We ran r2SCAN with spin–orbit coupling on holes in the valence band of ordered AgAlSe1.5S0.5 (C2) and found that its S (300 K, doping 1e+18 cm⁻³) is 635 uV/K, its S (300 K, doping 1e+19 cm⁻³) is 439 uV/K, its S (300 K, doping 1e+20 cm⁻³) is 262 uV/K and its S (300 K, doping 1e+21 cm⁻³) is 122 uV/K.

We ran HSE06 on conduction electrons in NaHoSe2 (R-3m) and found that its S (300 K, doping 1e+18 cm⁻³) is -520 uV/K, its S (300 K, doping 1e+19 cm⁻³) is -323 uV/K, its S (300 K, doping 1e+20 cm⁻³) is -144 uV/K and its S (300 K, doping 1e+21 cm⁻³) is -38 uV/K.

When conduction electrons in potassium zinc phosphate (KZnPO4) (Pna2_1) is calculated with HSE06 with spin–orbit coupling, the S (300 K, doping 1e+18 cm⁻³) is -402 uV/K, the S (300 K, doping 1e+19 cm⁻³) is -212 uV/K and the S (300 K, doping 1e+20 cm⁻³) is -68 uV/K.

When holes in the valence band of barium trisulfide (BaS3) (P-42_1m) is calculated with HSE06 with spin–orbit coupling, the S (300 K, doping 1e+18 cm⁻³) is 583 uV/K, the S (300 K, doping 1e+19 cm⁻³) is 387 uV/K, the S (300 K, doping 1e+20 cm⁻³) is 211 uV/K and the S (300 K, doping 1e+21 cm⁻³) is 88 uV/K.

We ran HSE06 with spin–orbit coupling on holes in the valence band of PtIn8O8 (Fm-3m) and found that its S (300 K, doping 1e+18 cm⁻³) is 764 uV/K, its S (300 K, doping 1e+19 cm⁻³) is 566 uV/K, its S (300 K, doping 1e+20 cm⁻³) is 368 uV/K and its S (300 K, doping 1e+21 cm⁻³) is 171 uV/K.

When electrons in MgGe2O5 (P-1) is calculated with HSE06 with spin–orbit coupling, the S (300 K, doping 1e+18 cm⁻³) is -354 uV/K, the S (300 K, doping 1e+19 cm⁻³) is -169 uV/K and the S (300 K, doping 1e+20 cm⁻³) is -48 uV/K.

When electrons in BeAlB (F-43m) is calculated with r2SCAN with spin–orbit coupling (remark: The undoped crystal's own electrons and holes change the coefficient by 10 μV/K or more up to 10¹⁹ per cm³ at 300 K, up to 10²⁰ at 600 K and up to 10²⁰ at 900 K, and the second set's often at heavier doping and lower temperature too. Those values, of which some even have their sign reversed, hang on the gap, and on giving electrons and holes the same relaxation time. r2SCAN can close a real gap. HSE06 gives these bands a gap of 0.24 eV), the S (300 K, doping 1e+18 cm⁻³) is 20 uV/K, the S (300 K, doping 1e+19 cm⁻³) is -19 uV/K, the S (300 K, doping 1e+20 cm⁻³) is -82 uV/K and the S (300 K, doping 1e+21 cm⁻³) is -24 uV/K.

When holes in BaSr3Ca2Mo2O12 (R3m) is calculated with r2SCAN with spin–orbit coupling, the S (300 K, doping 1e+18 cm⁻³) is 741 uV/K, the S (300 K, doping 1e+19 cm⁻³) is 543 uV/K, the S (300 K, doping 1e+20 cm⁻³) is 346 uV/K and the S (300 K, doping 1e+21 cm⁻³) is 158 uV/K.

When holes in the valence band of Ba3LaIrO6 (R-3c) is calculated with r2SCAN with spin–orbit coupling (remark: The holes are so heavy that they may hop rather than move in bands, which the calculation assumes), the S (300 K, doping 1e+18 cm⁻³) is 755 uV/K, the S (300 K, doping 1e+19 cm⁻³) is 557 uV/K, the S (300 K, doping 1e+20 cm⁻³) is 358 uV/K and the S (300 K, doping 1e+21 cm⁻³) is 153 uV/K.

We ran r2SCAN with spin–orbit coupling on holes in the valence band of Sr2As6O11 (P1) and found that its S (300 K, doping 1e+18 cm⁻³) is 623 uV/K, its S (300 K, doping 1e+19 cm⁻³) is 425 uV/K, its S (300 K, doping 1e+20 cm⁻³) is 233 uV/K and its S (300 K, doping 1e+21 cm⁻³) is 72 uV/K.

We ran HSE06 with spin–orbit coupling on conduction electrons in tribarium tungstate (Ba3WO6) (Fm-3m) and found that its S (300 K, doping 1e+18 cm⁻³) is -559 uV/K, its S (300 K, doping 1e+19 cm⁻³) is -362 uV/K, its S (300 K, doping 1e+20 cm⁻³) is -176 uV/K and its S (300 K, doping 1e+21 cm⁻³) is -51 uV/K.

When conduction electrons in lanthanum zirconate (La2Zr2O7) (Cmc2_1) is calculated with HSE06 with spin–orbit coupling, the S (300 K, doping 1e+18 cm⁻³) is -550 uV/K, the S (300 K, doping 1e+19 cm⁻³) is -353 uV/K, the S (300 K, doping 1e+20 cm⁻³) is -167 uV/K and the S (300 K, doping 1e+21 cm⁻³) is -26 uV/K.